First-principles data

Task: estimate the PBEsol+SOC result for tetragonal yttrium platinum borocarbide [I4/mmm, No. 139].
Answer: superconducting critical temperature Tc at μ* = 0.10 21 K and superconducting critical temperature Tc at μ* = 0.16 15 K

Task: estimate the PBEsol+SOC result for CoPtO2 [R-3m].
Answer: superconducting critical temperature Tc at μ* = 0.10 0.00 K and superconducting critical temperature Tc at μ* = 0.16 0.00 K

Task: estimate the PBEsol+SOC result for tetragonal CaAu4Cd2 [I4/mmm, No. 139].
Answer: superconducting critical temperature Tc at μ* = 0.10 0.00 K and superconducting critical temperature Tc at μ* = 0.16 0.00 K

Q: What does r²SCAN give for orthorhombic NbSn2 [Fddd, No. 70]?
A: The superconducting critical temperature Tc at μ* = 0.10 is 7.4 K and the superconducting critical temperature Tc at μ* = 0.16 is 5.6 K.